Simulation summary

1. ZrIn (space group P4/mmm): r2SCAN total magnetization 0.00 μB per formula unit
2. NiTcO5 (space group C2/c): r2SCAN+U total spin moment per formula unit 0.00 μB
3. CaMnSe2 (space group R-3m): r2SCAN+rVV10 magnetic moment 0.00 μB per formula unit
4. Ba16FeGe15Si16 (space group R3): r2SCANh (remark: the magnetic order is undecided) total spin moment per formula unit 4.00 μB
5. ThHfSe4 (space group P2/c): r2SCAN+rVV10 magnetic moment 0.00 μB per formula unit
6. AcPuO5 (space group Immm): r2SCAN+U total magnetic moment 0.00 μB/formula unit
7. Co3RhPt12 (space group P4/mmm): r2SCAN total magnetization 11.31 μB per formula unit
8. Cr12O17 (space group C2): r2SCAN+U magnetic moment 0.00 μB per formula unit
9. Ac2SeF4 (space group R-3m): r2SCANh net magnetic moment 0.00 μB per formula unit
10. BaTb2PdO5 (space group P4/mbm): r2SCAN (remark: 4f moments left out) total magnetic moment 0.00 μB per formula unit
11. ThRu2 (space group Fd-3m): r2SCAN net moment 0.13 μB/formula unit
12. Ni2InGaO5 (space group P1): r2SCAN+U (remark: the magnetic order is undecided) magnetic moment 0.00 μB per formula unit
13. Be4Cl3F5 (space group P1): r2SCAN total spin moment 0.00 μB/formula unit
14. Rh2FeSb (space group I4/mmm): PBE magnetic moment 3.39 μB/formula unit
15. CsTlHg2S4 (space group I222): HSE06 total magnetic moment 0.00 μB/formula unit
16. HfScMn4Al8 (space group P4/mmm): MS1 (remark: another spin order may be lower) magnetic moment 8.26 μB per formula unit